Simulation summary

Crystal; Space group; Theory; Remark; Result
LiAlC; Pnma; r2SCAN+rVV10; -; magnetic moment 0.00 μB/formula unit
KTbO₂; P6₃/mmc; r2SCAN+rVV10; 4f moments left out; net magnetic moment 0.00 μB per formula unit
Pr₂NBi; P4/nmm; EV93; other calculations of this phase find no net moment; magnetic moment 3.99 μB/formula unit
CaTiSeO₆; P-31m; MGGAC; another spin order may be lower; total spin moment 0.52 μB per formula unit
K₂LiYP₂; Ibam; HSEsol; -; magnetic moment per formula unit 0.00 μB
Nb₂Ru₃Ge₂; R3m; PBE; -; total spin moment 0.00 μB per formula unit
AuCrTe2; P-3m1; HSE03; another spin order may be lower; magnetic moment 3.18 μB/formula unit
TiSn4O10; P-1; r2SCANh; -; total magnetic moment 0.00 μB/formula unit